DFT results

compound; symmetry; case; method; height of the level above the top of the valence band [eV]; energy cost of the lattice distortion [eV]
triclinic Zr2ON2; P1, No. 1; hole self-trapping; r²SCAN; 0.64; 0.64